Computed values

barium strontium molybdenum oxide (BaSr7Mo8O24) in P2 / r2SCAN+U shifted to the HSE06 gap / onset of direct absorption at 10 per μm: 1.68 eV
FeCr2Se4 in C2/m / r2SCAN shifted to the HSE06 gap / onset of direct absorption at 10 per μm: 1.56 eV
rocksalt sodium bromide / r2SCAN+rVV10 shifted to the HSE06 gap / onset of direct absorption at 10 per μm: 6.24 eV / direct absorption at 589 nm: 0.00 per μm / efficiency of an ideal solar cell 0.5 μm thick by direct absorption: 0.0 %
strontium protactinium fluoride (SrPaF6) in Fm-3m / r2SCAN shifted to the HSE06 gap / onset of direct absorption at 10 per μm: 5.35 eV / direct absorption at 589 nm: 0.00 per μm / efficiency of an ideal solar cell 0.5 μm thick by direct absorption: 0.0 %
Rb2InWF6 in Fm-3m / r2SCAN+U shifted to the HSE06 gap / onset of direct absorption at 10 per μm: 3.66 eV / direct absorption at 589 nm: 0.00 per μm / efficiency of an ideal solar cell 0.5 μm thick by direct absorption: 2.4 %
potassium chromium fluoride (K2CrF8) in C2/m / r2SCAN shifted to the HSE06 gap / onset of direct absorption at 10 per μm: 4.32 eV / direct absorption at 589 nm: 0.00 per μm / efficiency of an ideal solar cell 0.5 μm thick by direct absorption: 7.6 %
AgRuBrCl6 in P1 / r2SCAN+rVV10 shifted to the HSE06 gap / onset of direct absorption at 10 per μm: 1.36 eV
francium lithium lutetium iodide (Fr2LiLuI6) in Fm-3m / r2SCAN+rVV10 shifted to the HSE06 gap / onset of direct absorption at 10 per μm: 4.66 eV / direct absorption at 589 nm: 0.00 per μm / efficiency of an ideal solar cell 0.5 μm thick by direct absorption: 0.0 %